First-principles data

| Crystal | Space group | System | Method | Result |
|---|---|---|---|---|
| PtIn2 | Fm-3m | - | PBEsol | intrinsic resistivity at 300 K 5.7 micro-ohm cm |
| MoCrCe$_{2}$O$_{6}$ | P2$_{1}$/c | - | r2SCAN | net spin moment 0.20 Bohr magnetons per atom |
| Cd$_{3}$SbI$_{3}$ | Pm | - | r2SCAN | net spin moment 0.00 Bohr magnetons per atom |
| K$_{4}$ClF$_{3}$ | Pm$\bar{3}$m | - | PBEsol | orientationally averaged electronic relative permittivity ε$_{r}$,∞ 2.103; zero-frequency electronic refractive index (directional average) 1.450; n$_{e}$ − n$_{o}$ 0.000 |
| BaNi4O8 | R-3m | - | HSE06 | Heyd–Scuseria–Ernzerhof (HSE06) energy gap E$_{g}$ 1.59 eV |
| Ta2WN3 | P-6m2 | - | r2SCAN | DOS near E$_{F}$ (about ±0.2 eV) 0.354 states/eV per atom |
| In$_{2}$PdMg$_{3}$Ho$_{3}$H$_{3}$ | P$\bar{6}$2m | - | r2SCAN | atomic volume 17.9 Å³/atom |
| RuMoCu$_{2}$ | P4/mmm | - | PET-MAD-S 1.6 (machine-learned potential) | E$_{f}$ 0.34 eV per atom |
| La2CuCoO6 | R-3 | - | r2SCAN | crystallographic density D$_{x}$ 7.24 g/cm^3; E$_{compound}$ − E$_{competing}$ phases -10 meV/atom; atomization energy per atom 5.77 eV per atom |
| GaNaS$_{2}$ | C2/c | - | HSE06 | calculated E$_{g}$^dir 3.74 eV |
| SnBaTeS | P4mm | - | HSE06 | calculated E$_{gap}$ 0.77 eV |
| AgRbO | I4/mmm | - | PBE | m$_{e}$* 0.54 m0 |
| In$_{7}$Hg$_{4}$ | P4/mmm | - | r2SCAN | net spin moment 0.00 Bohr magnetons per atom |
| orthorhombic silicon disulfide | - | +2.4% uniaxial strain along [100] | PBE+D3(BJ) | distance from S to its farthest first-shell neighbor 2.142 angstrom; average transverse strain -0.932 % |
| alphaII-vanadyl phosphate | - | - | r2SCAN+rVV10 | crystallographic density D$_{x}$ 3.51 g/cm^3; E$_{compound}$ − E$_{competing}$ phases -82 meV/atom; atomization energy per atom 5.72 eV per atom |
| germanium telluride | Ibam | two-dimensional crystal, 2 layers | LDA | cleavage energy E$_{cl}$ 0.14 J/m^2 |